Calculated properties

trigonal ZnGaON (P3m1, #156) was studied in r2SCAN, where its density equals 5.93 g/cm³, its energy above competing phases equals -9 meV/atom and its cohesive energy equals 4.14 eV/atom.